BaIrRhO6 (space group P312), -1% uniaxial strain along [0001] / r2SCAN / ⟨ε⊥⟩: 0.152 %
Ti2ZrSi2 (space group P4/mbm), [001] axis strained uniaxially by -2% / r2SCAN / ⟨ε⊥⟩: 0.481 %